First-principles data

Formula	Symmetry	Case	Functional	Result
Ta3Te	C2/m	temperature: 1000	self-consistent phonons (a learned potential corrected by r2SCAN+rVV10, on DFT's structure as the potential relaxed it when warm)	vibrational entropy at 1000 K from SCPH with an r2SCAN-corrected machine-learning potential 281.6 J/(mol K); anharmonicity measure σ^A at 1000 K without zero-point motion (SCPH, r2SCAN-corrected potential) 0.29
BCl6Sc4	Pbam	-	r2SCAN	heat capacity at 50 K and constant volume 47 J/(mol K); heat capacity at 100 K and constant volume 136 J/(mol K); heat capacity at 200 K and constant volume 218 J/(mol K); heat capacity at 298 K and constant volume 245 J/(mol K); heat capacity at 600 K and constant volume 266 J/(mol K); heat capacity at 1000 K and constant volume 272 J/(mol K)
O5PbRhSr2	Immm	-	PBEsol+DMFT	Sommerfeld constant 11.358 mJ/(mol K²)
Al3BaZn	I4mm	-	r2SCAN	formation energy relative to the convex hull 0.0 meV per atom; atomisation energy per atom 3.15 eV per atom; electronic density of states at the Fermi level N(E_F) 0.34 per eV per atom; band-structure Sommerfeld coefficient γ_band 4.00 mJ/(mol K²); crystallographic density D_x 4.15 g/cm3
SrNiSi3	I4mm	-	r2SCAN, harmonic	DFT (r2SCAN) vibrational entropy at T = 298 K 133.0 J/(mol K); highest q = 0 phonon frequency from the analytic part of the r2SCAN dynamical matrix 352 1/cm; softest unstable phonon frequency calculated with the r2SCAN functional (negative, or 0 if there is none) 0 1/cm; lowest Γ-point optical phonon frequency (r2SCAN, negative if imaginary) 149 1/cm; average phonon frequency ⟨ω⟩ calculated with r2SCAN 220 1/cm; r2SCAN zero-point vibrational energy 40.9 meV per atom
CuO2Rb5Te	P4/mmm	-	r2SCAN+rVV10	heat capacity at 50 K and constant volume 119.7 J/(mol K); heat capacity at 100 K and constant volume 170.1 J/(mol K); heat capacity at 200 K and constant volume 199.8 J/(mol K); heat capacity at 298 K and constant volume 210.6 J/(mol K); heat capacity at 600 K and constant volume 220.5 J/(mol K); heat capacity at 1000 K and constant volume 223.2 J/(mol K)
Mo3Ta2V2	C2/m	-	r2SCAN	formation energy relative to the convex hull 85 meV per atom; atomisation energy per atom 6.11 eV per atom; electronic density of states at the Fermi level N(E_F) 0.82 per eV per atom; band-structure Sommerfeld coefficient γ_band 13.58 mJ/(mol K²); crystallographic density D_x 11.45 g/cm3; formation enthalpy with spin-orbit coupling -0.096 eV per atom
AsGePd2Sr	I4mm	-	r2SCAN	formation energy relative to the convex hull 29 meV per atom; atomisation energy per atom 4.15 eV per atom; electronic density of states at the Fermi level N(E_F) 0.44 per eV per atom; band-structure Sommerfeld coefficient γ_band 5.20 mJ/(mol K²); crystallographic density D_x 7.52 g/cm3
Ge3LaNi2	I4/mmm	-	r2SCAN	formation energy relative to the convex hull 62 meV per atom; atomisation energy per atom 4.71 eV per atom; electronic density of states at the Fermi level N(E_F) 0.51 per eV per atom; band-structure Sommerfeld coefficient γ_band 7.26 mJ/(mol K²); crystallographic density D_x 7.48 g/cm3
delafossite silver aluminate (AgAlO2)	R-3m	at 6 GPa	PBEsol	min. optical phonon freq. at Γ (imag. as negative) 95.82 1/cm; linear thermal expansivity normal to the c-axis at 300 K 7.694 ×10⁻⁶ K⁻¹; C_p at 300 K 72.32 J/(mol K); S(298.15 K) 67.92 J/(mol K)
Cs3BiO3	P213	-	r2SCAN+rVV10	S_vib at 50 K 60.2 J/(mol K); S_vib at 100 K 130.2 J/(mol K); S_vib at 200 K 222.6 J/(mol K); S_vib at 298 K 283.5 J/(mol K); S_vib at 600 K 399.0 J/(mol K); S_vib at 1000 K 486.5 J/(mol K)
Pd3SnH	Pm-3m	element: Pd	r2SCAN, harmonic	r2SCAN ratio of the top to the bottom of the first phonon gap (1 if gapless) 1.43; r2SCAN zero-point vibrational energy 32.7 meV per atom; DFT (r2SCAN) vibrational entropy at T = 298 K 180.0 J/(mol K); palladium phonon band centre ω_av (r2SCAN) 115 1/cm; mean force constant of Pd (r2SCAN) 96 N/m; single-axis r.m.s. atomic displacement √⟨u²⟩ of Pd at T = 0 K (r2SCAN meta-GGA) 0.0413 angstrom